DFT results

According to r2SCAN+rVV10, C8H17Cl4N3O4Sn (space group Ima2) has a ΔE(VB1–VB2) of 0.00 eV.
According to DFT (r2SCAN), K5CuO2(CO3) (space group Aem2) has a ΔE(VB1–VB2) of 0.00 eV.
At the r2SCAN+rVV10 level, C12H22Se2Si2 (space group P-1) shows a ΔE(VB1–VB2) of 0.05 eV.
According to DFT (r2SCAN), K2PbIn2O6 (space group C2/m) has a ΔE(VB1–VB2) of 0.00 eV.